DFT results

formula & space group & method & remark & result \\
\hline
SrLa3InAl7 & R3m, No. 160 & r2SCAN meta-GGA & - & unit cell volume (hexagonal axes, 36 atoms) 835.9 Å³ \\
Hf2Au & I4/mmm, No. 139 & r2SCAN meta-GGA & - & unit-cell volume 121.7 Å³; number of atoms in the cell 6 \\
Rb4IrS4 & C2/m, No. 12 & r2SCAN meta-GGA & not the ground state & volume of the unit cell 579.6 Å³; number of formula units Z 2 \\
Cu2HgGeSSe3 & Cm, No. 8 & CAM-B3LYP & - & conventional cell volume 365.8 Å³; number of formula units Z 2 \\